Simulation summary

| compound | symmetry | theory | remark | result |
|---|---|---|---|---|
| Pt$_{2}$TlSe$_{3}$ | P-3m1, No. 164 | vdW-DF-cx | - | magnetic moment 0.00 μB per formula unit |
| Ni$_{2}$Au$_{3}$Ca | P6/mmm, No. 191 | r²SCAN | another spin order may be lower | total magnetic moment 0.51 μB per formula unit |
| HoRbS$_{2}$ | R-3m, No. 166 | HLE16 | not the ground state | total magnetic moment 4.0 μB/formula unit |
| Al$_{4}$CdAs$_{4}$Se | R3m, No. 160 | HSE06 | - | net magnetic moment 0.00 μB/formula unit |
| Ruddlesden-Popper Zr$_{2}$Ba$_{3}$S$_{7}$ | I4/mmm, No. 139 | r2SCAN+rVV10 | - | net magnetic moment 0.00 μB/formula unit |
| WNiPb$_{2}$O$_{6}$ | C2/m, No. 12 | r²SCAN | another spin order may be lower | magnetic moment 2.0 μB per formula unit |
| NpN$_{2}$ | Fm-3m, No. 225 | LDA | - | magnetic moment 0.99 μB per formula unit |
| Co4Ni3Pd | P-6m2 | LDA | another spin order may be lower | total spin moment 8.93 μB per formula unit |